{"formula": "HfZrV10", "sg": "C2/m", "xc": "MACE-MPA-0 (machine-learned potential)", "cell volume V [Å³]": 359.6, "number of formula units Z": 2}
{"formula": "Au₂HfS₃", "sg": "Cc", "xc": "PET-OMat-S (machine-learned potential)", "unit-cell volume (Z = 4) [Å³]": 703.0}
{"formula": "CoAuSn", "sg": "I4/mmm", "xc": "MACE-MPA-0 (machine-learned potential)", "unit cell volume [Å³]": 210.8, "number of formula units Z": 4}
{"formula": "Hg₃STe₂", "sg": "P1", "xc": "r²SCAN", "cell volume [Å³]": 370.8, "number of formula units Z": 2, "volume per atom [Å³]": 30.90}
{"formula": "Zr₂Rh", "sg": "I4/mcm", "xc": "r²SCAN", "unit cell volume (12 atoms) [Å³]": 238.6, "volume per atom [Å³]": 19.88}
{"formula": "Be11Al2Si11P24", "sg": "C2", "xc": "LAK", "unit cell volume (Z = 2) [Å³]": 1657, "volume per atom [Å³]": 17.26}
{"formula": "Ra₂ZrSnO₆", "sg": "Fm3̄m", "xc": "r²SCAN", "unit cell volume [Å³]": 596.8, "number of formula units Z": 4}
{"formula": "GaSeBr", "sg": "Pnnm", "xc": "r²SCAN+rVV10", "cell volume (12 atoms) [Å³]": 329.4, "volume per atom [Å³]": 27.45}
{"formula": "SrBeBiH", "sg": "P6₃mc", "xc": "r²SCAN", "unit cell volume (8 atoms) [Å³]": 166.4}
{"formula": "SnO2", "sg": "Pnma", "xc": "r²SCAN+rVV10", "unit cell volume [Å³]": 153.7, "number of formula units Z": 4}
{"formula": "Cu₃BS₄", "sg": "I4̄2m", "xc": "r²SCAN+D3(BJ)-ATM+SOC", "unit cell volume [Å³]": 248.0, "number of formula units Z": 2}
{"formula": "C3H12AlN", "sg": "R3m", "xc": "SCAN+rVV10", "volume of the unit cell (hexagonal axes) [Å³]": 457.8, "number of formula units Z": 3}
{"formula": "RbLuSe₂", "sg": "R3̄m", "xc": "PBE+D3(BJ)", "unit cell volume (hexagonal axes) [Å³]": 347.3, "number of atoms in the cell": 12, "volume per atom [Å³]": 28.94}
{"formula": "nickel disulfide", "sg": "Pnnm", "xc": "GGA-PBEsol", "unit cell volume [Å³]": 86.38, "number of formula units Z": 2}
{"formula": "FeNi₂Te₃", "sg": "R3̄c", "xc": "SevenNet-0 (machine-learned potential)", "unit cell volume (hexagonal axes, 36 atoms) [Å³]": 657.2, "volume per atom [Å³]": 18.26}
{"formula": "SrMgAl", "sg": "P4/nmm", "xc": "r²SCAN+SOC", "cell volume (Z = 2) [Å³]": 177.2}
{"formula": "LaScN₂", "sg": "R3̄m", "xc": "r²SCAN+rVV10", "cell volume V (hexagonal axes, 12 atoms) [Å³]": 176.2, "volume per atom [Å³]": 14.68}
{"formula": "Zr₆PdZn", "sg": "Pm3̄", "xc": "GGA-PBEsol", "cell volume [Å³]": 158.6, "number of atoms in the cell": 8}
{"formula": "Sc₂Ge₂Te₅", "sg": "Cm", "xc": "PET-MAD-S 1.6 (machine-learned potential)", "cell volume [Å³]": 529.4, "number of atoms in the cell": 18}
{"formula": "CdScPdNi", "sg": "P4₂/mmc", "xc": "r²SCAN", "unit cell volume (Z = 2) [Å³]": 130.2}
{"formula": "SrAc₂S₄", "sg": "I4̄2d", "xc": "r²SCAN+rVV10", "cell volume V (28 atoms) [Å³]": 726.9}
{"formula": "CaAlBSnO₆", "sg": "R3", "xc": "SevenNet-0 (machine-learned potential)", "volume of the conventional unit cell (hexagonal axes) [Å³]": 369.0, "number of formula units Z": 3}
{"formula": "yttrium oxysulphide", "sg": "Immm", "xc": "r²SCAN", "conventional cell volume (Z = 2) [Å³]": 193.5, "volume per atom [Å³]": 19.35}
{"formula": "Ra₃Ag₂O₄Br₂", "sg": "I4/mmm", "xc": "rev-vdW-DF2", "unit-cell volume [Å³]": 478.5, "number of atoms in the cell": 22, "volume per atom [Å³]": 21.75}
{"formula": "sillenite-type bismuth silicon oxide", "xc": "GGA-PBEsol", "cell volume V (Z = 2) [Å³]": 1023, "volume per atom [Å³]": 15.50}
{"formula": "In2Ga7BN10", "sg": "P1", "xc": "GGA-PBEsol", "remark": "doubtful: it relaxed to a cell whose proportions differ from the given one's by over 8%", "volume of the conventional unit cell [Å³]": 228.0, "number of formula units Z": 1}
{"formula": "MgIn₃", "sg": "I4/mmm", "xc": "SevenNet-l3i5 (machine-learned potential)", "conventional cell volume (8 atoms) [Å³]": 206.1}
{"formula": "MnPd₇", "sg": "Fm3̄m", "xc": "r²SCAN", "remark": "not the ground state", "unit-cell volume (32 atoms) [Å³]": 477.6, "volume per atom [Å³]": 14.93}
{"formula": "V2NbN3", "sg": "P-6", "xc": "GGA-PBEsol", "unit cell volume (Z = 1) [Å³]": 59.33, "volume per atom [Å³]": 9.888}
{"formula": "SrCuIn2Ge", "sg": "I4mm", "xc": "SevenNet-l3i5 (machine-learned potential)", "unit cell volume [Å³]": 234.1, "number of atoms in the cell": 10}
{"formula": "Mo₈TcS₁₅", "sg": "P3m1", "xc": "r²SCAN+rVV10", "unit cell volume (24 atoms) [Å³]": 424.1}
{"formula": "RbCrRe2As3", "sg": "P21/m", "xc": "r²SCAN+rVV10", "unit-cell volume (14 atoms) [Å³]": 322.3}